DFT results

| crystal | space group | theory | result |
|---|---|---|---|
| AgCrSnS3 | Cmcm | r2SCAN | calculated VBM–CBM gap 0.6 eV |
| orthorhombic Ti2Co2Ag | Immm, No. 71 | PET-OMat-S (machine-learned potential) | ΔH_f -0.1 eV/atom |